Calculated properties

With r²SCAN, we obtain for Ba3GaTiN4 [Pnna] a formation energy of -0.97 eV/atom. Calculations on the (001) surface of Sr3Si2As4 [C2/c] (ending in Si over As) with r2SCAN+rVV10 yield a surface energy of 0.58 J/m2. With r2SCAN with spin–orbit coupling, we obtain for positive charge carriers (holes) in monoclinic Sr5Ga6O14 [P21/c, no. 14] (remark: The holes are so heavy that they may hop rather than move in bands, which the calculation assumes) a Seebeck coefficient at 600 K (doping 1e+18 per cm³) of 777 μV/K, a Seebeck coefficient at 600 K (doping 1e+19 per cm³) of 578 μV/K, a Seebeck coefficient at 600 K (doping 1e+20 per cm³) of 380 μV/K and a Seebeck coefficient at 600 K (doping 1e+21 per cm³) of 178 μV/K. With r2SCAN+rVV10, we obtain for orthorhombic Pd7Se4(100) with a bcc Na(110) overlayer a work of separation of 1.67 J/m², a shortest distance across of 2.66 Å and a contact potential of -2.05 eV. With r²SCAN, we obtain for orthorhombic Sc5Rh6Au [Immm, no. 71] a states at Fermi level with spin-orbit coupling of 0.34 per eV per atom. Calculations on tetragonal CsZn4As3 [P4/mmm, no. 123] with r²SCAN yield a shear modulus of 23.7 GPa, a Young's modulus of 59.0 GPa, a Poisson ratio of 0.24, a density of 5.52 g/cm³, a hydrostatic bulk modulus of 37.3 GPa and a universal anisotropy index of 0.60. Calculations on orthorhombic TbWC2 [Pnma, no. 62] with r²SCAN yield a field gradient Vzz (W) of 18.9 ×10²¹ V/m² and a field gradient's asymmetry (W) of 0.58. With r2SCAN+U, we obtain for trigonal NiHfTeO6 [P-31c, no. 163] a volume of 11.7 Å³/atom. Calculations on monoclinic CdBiSbF8 [Cm, no. 8] with HSE06+D3(BJ) yield a computed band gap of 5.44 eV. With r2SCAN+rVV10, we obtain for tetragonal RbMg2Cd2Sb3 [P-4m2, no. 115] an energy above hull of 0.0 meV/atom, a cohesive energy of 2.37 eV/atom, a density of 4.90 g/cm³ and a formation energy with spin-orbit coupling of -0.434 eV/atom. Calculations on Cu_Si in amorphous N0.5714Si0.4286 (mean across sites) with HSE (remark: this method failed its lab check in oxides; a learned potential made the glass) yield a transition level above valence band (0/-2) of 1.31 eV and a transition level below conduction band (0/-2) of 2.90 eV. Calculations on the (100) face of tetragonal vanadium antimonate (VSbO4) [I41md, no. 109] (top layer O, then VSbO2) with r²SCAN yield a work function of 5.24 eV.